First-principles data

When Ti5ZnSb2 in I4/mcm, tetragonal is calculated with r2SCAN+rVV10, the unit-cell volume (32 atoms) is 557.1 Å³.
When SrCu2Sb2 in P4/nmm, tetragonal is calculated with PBEsol, the unit cell volume is 218.2 Å³, the number of formula units Z is 2 and the volume per atom is 21.82 Å³.
We ran rev-vdW-DF2 on Sc3CrO6 in R-3, rhombohedral and found that its unit-cell volume (hexagonal axes) is 681.0 Å³, its number of atoms in the cell is 60 and its volume per atom is 11.35 Å³.
We ran r2SCAN on BaPbZr2O6 in Fm-3m, cubic and found that its volume of the conventional unit cell (Z = 4) is 585.4 Å³.
We ran HSE06 on HgSc2Se2Te2 in C2 and found that its unit cell volume is 474.4 Å³ and its number of atoms in the cell is 14.
We ran PBE on rock-salt potassium chloride in Fm-3m, cubic and found that its conventional cell volume is 259.5 Å³, its number of formula units Z is 4 and its volume per atom is 32.43 Å³.
When ZrBiH in P-6m2, hexagonal is calculated with r2SCAN+rVV10, the unit cell volume is 51.48 Å³ and the number of atoms in the cell is 3.
When Mo3RhPt2 in P3m1, trigonal is calculated with r2SCAN, the unit-cell volume is 91.87 Å³ and the number of atoms in the cell is 6.
We ran optB88-vdW on TaW2MoS8 in Pmm2, orthorhombic and found that its unit cell volume (12 atoms) is 224.8 Å³.
We ran r2SCAN on W4Fe2Ge in Cmmm, orthorhombic and found that its conventional cell volume (14 atoms) is 197.7 Å³.
When LiCd2GaS4 in I-42m, tetragonal is calculated with vdW-DF-C09, the unit cell volume is 362.9 Å³ and the number of formula units Z is 2.
When Hf3ZrO8 in C2/c is calculated with PBEsol, the unit cell volume is 521.7 Å³ and the number of formula units Z is 4.